Formula & Symmetry & Case & Functional & Modulus of rigidity (G) [GPa] & Elastic modulus (E) [GPa] & measured \\
\hline
AlSb & - & - & DFT (r2SCAN) & 33 & 82 & shear modulus = 33 GPa (polycrystal, 298 K), Young's modulus = 83 GPa (polycrystal, 298 K) \\
CaYbF$_{4}$ & P4/nmm & - & DFT (r2SCAN) & 41 & 108 & - \\
CaLu3HfN5 & Cm & - & DFT (r2SCAN) & 142.8 & 338 & - \\
CsMgPdF$_{5}$ & Imma & - & r2SCAN+rVV10 & 16 & 44 & - \\
K$_{2}$TcBr$_{6}$ & Fm$\bar{3}$m & - & r2SCAN+rVV10 & 9 & 24 & - \\
TiO$_{2}$ & Pmmn & - & r2SCAN+rVV10 & 59 & 145 & TiO2 (phase not stated): shear modulus = 113 GPa (polycrystal, 298 K); TiO2 (tetragonal): Young's modulus = 287 GPa (polycrystal, 293 K) \\
Hf$_{2}$CO & R$\bar{3}$m & - & DFT (r2SCAN) & 123.8 & 313 & - \\
ZrTaRu$_{2}$ & Fm$\bar{3}$m & nonmagnetic calculation & DFT-PBE & 51 & 142 & - \\
Hf$_{2}$ZnGa$_{5}$ & P4/mmm & - & DFT-PBE & 43 & 112 & - \\
half-Heusler NbFeBi & F$\bar{4}$3m & - & DFT (r2SCAN) & 63 & 166 & - \\
EuWN$_{2}$H & P4/mmm & - & DFT (r2SCAN) & 116 & 292 & - \\
NdSb & Fm-3m & - & DFT (r2SCAN) & 36.7 & 91 & - \\
SmIr$_{2}$B & P6$_{2}$22 & - & DFT-PBE & 38 & 107 & - \\
PdPt3Al2 & P21/m & no spin & DFT-PBE & 59 & 161 & - \\
TlC$_{4}$Cl & P1 & - & r2SCAN+rVV10 & 43 & 106 & - \\
WReB$_{4}$ & P$\bar{6}$m2 & - & DFT-PBE & 255.4 & 607 & - \\